According to rev-vdW-DF2, a 2D slab of beta-H₂NiO₂ (2 layers) has an energy of cleavage of 0.6 J/m2.
At the PBE+D3(BJ) level, a 2D slab of α-PtO₂ (P6₃mc) (3 layers) shows an energy of cleavage of 0.5 J/m2.
At the PET-MAD-S 1.6+D3(BJ) (machine-learned potential) level, a 2D slab of ScHO₂ (Cmc2₁) (1 layer) shows an energy of cleavage of 0.9 J/m2.
At the PBE+D3(BJ) level, a 2D slab of 1T-TaS₂ (2 layers) shows an energy of cleavage of 0.6 J/m2.
According to optB88-vdW, a 2D slab of W₂SeTe₃ (Pm) (1 layer) has an energy of cleavage of 0.5 J/m2.
According to MACE-MPA-0+D3(BJ) (machine-learned potential), a 2D slab of Ga₂SeS (P3m1) (1 layer) has an energy of cleavage of 0.3 J/m2.
At the PBE+D3(BJ) level, a 2D slab of TiSnS₂Se₂ (Cm) (2 layers) shows an energy of cleavage of 0.4 J/m2.
According to r²SCAN+D3(BJ), a 2D slab of Hf₃ZrS₅Se₃ (Pm) (2 layers) has an energy of cleavage of 0.3 J/m2.
According to SevenNet-0+D3(BJ) (machine-learned potential), a 2D slab of In₃Se₂S (Cm) (1 layer) has an energy of cleavage of 0.3 J/m2.
According to DFT (LDA), a 2D slab of NiSe (P4/nmm) (2 layers) has an energy of cleavage of 0.6 J/m2.
At the PBE+D3(BJ) level, a 2D slab of CaH₄CdO₄ (P2/m) (3 layers) shows an energy of cleavage of 0.5 J/m2.
According to rev-vdW-DF2, a sheet of alpha-SnSe (Pnma) (1 layer) (remark: doubtful) has an energy of cleavage of 0.5 J/m2.